Calculated properties

- TlAgFe₂Br₈ (C2/m): r²SCAN+U+rVV10 abs(m_spin) on Fe (SOC) 3.86 μ_B